S substituting for Si at the CoSi2(001)/Si(001) interface with a half monolayer of Co, 1.69×10¹⁴ per cm² / r²SCAN (remark: another sort of site lies lower; the contact is strongly strained; a lone dopant may differ; an idealized interface; this method failed its lab check) / ΔE (substituting for Si in CoSi2 atomic layer 2, relative to the main interface site) 0.00 eV / energy at the Co site in bulk CoSi2 relative to the main interface site 0.95 eV / energy at the Si site in bulk CoSi2 relative to the main interface site 1.07 eV